Computed values

RhCu$_{3}$H (R3m); DFT (r2SCAN); shear modulus: 60 GPa; Young's modulus: 161 GPa
Fd-3m CoCr2O4(100) on Fd-3m Si(100); r2SCAN+rVV10; work of separation: 2.72 J/m²; shortest distance across: 1.65 Å; interface dipole: 0.318 eV
a-Si$_{0.71}$O$_{0.1}$H$_{0.19}$ (2.207 g/cc); r2SCAN+rVV10 (remark: a learned potential made the glass); pressure: 1.8 GPa
CsRbGeOSeS (C2/m); r2SCAN+rVV10; energy above hull: 21 meV/atom; cohesive energy: 3.78 eV/atom; density: 3.76 g/cm³
BiSc3O6 (Ia-3); r2SCAN+rVV10; volume: 13.0 Å³ per atom
BaLa$_{4}$Ti$_{4}$O$_{15}$ (P3c1); DFT (r2SCAN); density: 6.14 g/cm³; energy above competing phases: 11 meV/atom; cohesive energy: 6.89 eV/atom
Cs$_{2}$MgTe$_{2}$ (Ibam); r2SCAN+rVV10; energy above hull: 0.0 meV/atom; cohesive energy: 2.97 eV/atom; density: 4.10 g/cm³; formation energy with spin-orbit coupling: -1.284 eV/atom
Ca$_{3}$Ni$_{8}$Au (R3m); DFT (r2SCAN); magnetisation: 0.18 T; spin polarisation at Fermi level: -63 %
Th(SO$_{4}$)(OH)$_{2}$ (Pnma); DFT (r2SCAN); rms displacement along one axis at 0 K (Th): 0.030 Å; rms displacement along one axis at 0 K (H): 0.154 Å; rms displacement along one axis at 0 K (S): 0.041 Å; rms displacement along one axis at 0 K (O): 0.066 Å
MnPdNiGa (I$\bar{4}$m2), (100) surface, d$_{slab}$ = 9.5 Å; DFT (r2SCAN); work function: 4.35 eV
W$_{2}$Ga$_{5}$ (P4/mbm); DFT (r2SCAN); unscreened plasma energy of free electrons: 3.34 eV; least unscreened plasma energy over polarisations: 3.09 eV; lowest plasmon: 18.38 eV; sunlight absorbed by an opaque piece: 43 %; daylight through a 10 nm film: 23 %; width of hyperbolic range: 0.00 eV
Ga$_{2}$AsSe$_{4}$ (P4/nnc); r2SCAN+rVV10; shear modulus: 23.1 GPa; Young's modulus: 55.2 GPa; Poisson ratio: 0.20; density: 5.06 g/cm³; hydrostatic bulk modulus: 28.9 GPa; universal anisotropy index: 0.48
YIrCuGe$_{2}$ (I$\bar{4}$m2); DFT (r2SCAN); reflectance (450 nm): 42 %; reflectance (550 nm): 41 %; reflectance (633 nm): 42 %; reflectance (650 nm): 44 %
LiCu$_{2}$BeAlTe$_{4}$ (Pnma); DFT (r2SCAN); theoretical least direct gap: 1.20 eV
3R-molybdenum diselenide, electron self-trapping; r2SCAN+rVV10 (remark: no self-trapped carrier was found); trapping energy: 0.00 eV
Ba$_{3}$Ca$_{12}$Mg (P4/mmm); DFT (r2SCAN); interband ε2 (0.5 eV): 87; interband ε2 (0.75 eV): 36; interband ε2 (1 eV): 21; interband ε2 (1.25 eV): 16; interband ε2 (1.5 eV): 11; interband ε2 (2 eV): 5.6